{"formula": "cubic I1 P7 Sr2", "sg": "P2_13", "xc": "r2SCAN+rVV10 and r2SCAN", "hole Frohlich coupling": 2.95, "hole polaron binding [meV]": 50, "mean longitudinal polar phonon [meV]": 16}
{"formula": "tetragonal Al2 Se4 Te1", "sg": "I4/m", "xc": "r2SCAN+rVV10 and r2SCAN", "hole Frohlich coupling": 1.38, "hole polaron binding [meV]": 38, "hole polaron mass [m_e]": 1.2}
{"formula": "CsDyCdSe3", "sg": "Cmcm", "xc": "r2SCAN+rVV10 and r2SCAN", "hole Frohlich coupling": 2.45, "hole polaron binding [meV]": 50, "hole polaron mass [m_e]": 1.2, "mean longitudinal polar phonon [meV]": 20}
{"formula": "SrCa5Te6", "sg": "C2/m", "xc": "r2SCAN+rVV10 and r2SCAN", "hole Frohlich coupling": 1.29, "hole polaron binding [meV]": 35, "hole polaron mass [m_e]": 0.71, "mean longitudinal polar phonon [meV]": 26}
{"formula": "orthorhombic Ba1 O1 Se1 Zn1", "sg": "Cmcm", "xc": "DFT (r2SCAN)", "hole Frohlich coupling": 2.66, "hole polaron binding [meV]": 85, "hole polaron mass [m_e]": 1.5, "mean longitudinal polar phonon [meV]": 31}
{"formula": "monoclinic Ba4 F2 O3", "sg": "C2/m", "xc": "DFT (r2SCAN)", "hole Frohlich coupling": 12.2, "mean longitudinal polar phonon [meV]": 44}
{"formula": "rhombohedral B2 Ba2 Mg1 O6", "sg": "R-3m", "xc": "DFT (r2SCAN)", "hole Frohlich coupling": 4.74, "hole polaron binding [meV]": 266, "mean longitudinal polar phonon [meV]": 54}
{"formula": "orthorhombic B1 O3 Y1", "sg": "Cmcm", "xc": "DFT (r2SCAN)", "hole Frohlich coupling": 5.73, "mean longitudinal polar phonon [meV]": 76}
{"formula": "orthorhombic PbBi2Nb2O9", "xc": "DFT (r2SCAN)", "hole Frohlich coupling": 3.82, "hole polaron binding [meV]": 236, "mean longitudinal polar phonon [meV]": 59}
{"formula": "orthorhombic Ca1 Cu2 O4", "sg": "Pmna", "xc": "DFT (r2SCAN)", "hole Frohlich coupling": 1.78, "hole polaron binding [meV]": 92, "mean longitudinal polar phonon [meV]": 50}
{"formula": "monoclinic Ba1 Mg3 N4 Ti1", "sg": "Cm", "xc": "DFT (r2SCAN)", "hole Frohlich coupling": 2.23, "hole polaron binding [meV]": 130, "hole polaron mass [m_e]": 2.3, "mean longitudinal polar phonon [meV]": 56}
{"formula": "rhombohedral Ag3 Sc3 Se8 Ti1", "sg": "R-3m", "xc": "DFT (r2SCAN)", "hole Frohlich coupling": 1.07, "hole polaron binding [meV]": 25, "hole polaron mass [m_e]": 0.42, "mean longitudinal polar phonon [meV]": 24}
{"formula": "tetragonal As1 Er1 O1 Zn1", "sg": "P4/nmm", "xc": "DFT (r2SCAN)", "hole Frohlich coupling": 1.32, "hole polaron binding [meV]": 41, "hole polaron mass [m_e]": 0.58, "mean longitudinal polar phonon [meV]": 30}
{"formula": "orthorhombic Ba1 Br6 Th1", "sg": "Pmma", "xc": "r2SCAN+rVV10 and r2SCAN", "hole Frohlich coupling": 6.15, "mean longitudinal polar phonon [meV]": 20}
{"formula": "monoclinic Ba2 Ge1 Se2 Te2", "sg": "P2_1/m", "xc": "r2SCAN+rVV10 and r2SCAN", "hole Frohlich coupling": 1.73, "hole polaron binding [meV]": 27, "hole polaron mass [m_e]": 0.72, "mean longitudinal polar phonon [meV]": 15}
{"formula": "α-Cs2MoO4", "sg": "Pnma", "xc": "DFT (r2SCAN)", "hole Frohlich coupling": 22.2, "mean longitudinal polar phonon [meV]": 23}
{"formula": "Sb2SeS2", "sg": "C2/m", "xc": "r2SCAN+rVV10 and r2SCAN", "hole Frohlich coupling": 1.23, "hole polaron binding [meV]": 26, "hole polaron mass [m_e]": 0.59, "mean longitudinal polar phonon [meV]": 21}
{"formula": "tetragonal Er1 O4 P1", "sg": "I4_1/amd", "xc": "DFT (r2SCAN)", "hole Frohlich coupling": 5.47, "hole polaron binding [meV]": 406, "mean longitudinal polar phonon [meV]": 67}